DFT results

r2SCAN+rVV10 gives TlSrInTe3 [Cmcm] a field gradient Vzz (Tl) of -5.39 ×10²¹ V/m², a field gradient's asymmetry (Tl) of 0.92, a field gradient Vzz (Sr) of 2.59 ×10²¹ V/m², a field gradient's asymmetry (Sr) of 0.46, a quadrupole coupling size (Sr) of 19.1 MHz and a highest NQR line (Sr) of 3.12 MHz.